La2Pd2Sb (P4/mbm) was studied in r2SCAN meta-GGA, where its volume-normalized absorption cross section of a small nanosphere in water (400–700 nm) equals 16 μm²/μm³ and its volume-normalized absorption cross section of a small nanosphere in water (700–1350 nm) equals 5.5 μm²/μm³.
C14H12O4S8 (P-1) was studied in r²SCAN+rVV10, where its convex hull distance ΔE_hull equals 308 meV atom⁻¹, its cohesive energy Ec equals 4.59 eV/atom and its theoretical density equals 1.84 g/cm3.